First-principles data

AcZnIO6 (P312) was studied in r2SCAN, where its hole eff. mass (ab plane) equals 7.0 m0 and its hole effective mass along the c axis equals 3.8 m0.
cadmium cobalt fluoride (CdCoF6) (R-3, no. 148) was studied in r2SCAN+U, where its hole eff. mass (ab plane) equals 7.0 m0.
Within r2SCAN+rVV10, BaAgNbSe4 (P21/m) is found to have a hole effective mass perpendicular to the bc plane of 0.88 m0, a hole mass along the b-axis of 1.2 m0 and a hole effective mass along the c axis of 4.0 m0.
rubidium lithium scandium chloride (RbLi2ScCl6) (R-3, no. 148) was studied in r2SCAN+rVV10, where its hole eff. mass (ab plane) equals 2.5 m0.
VCu3Se2S2 (Cmm2, no. 35) was studied in r2SCAN, where its hole effective mass along the a axis equals 0.81 m0, its hole effective mass along the c axis equals 0.83 m0 and its hole mass along the b-axis equals 0.85 m0.
Bi3CmO6 (R3, no. 146) was studied in r2SCAN, where its hole eff. mass (ab plane) equals 1.1 m0 and its hole effective mass along the c axis equals 8.2 m0.
thallium europium bromide (TlEuBr3) (Cmcm, no. 63) was studied in r2SCAN+rVV10, where its hole effective mass along the a axis equals 18 m0 and its hole effective mass along the c axis equals 22 m0.
Within r2SCAN+rVV10, HgBaSbH (P3m1, no. 156) is found to have a hole eff. mass (ab plane) of 0.16 m0 and a hole effective mass along the c axis of 1.0 m0.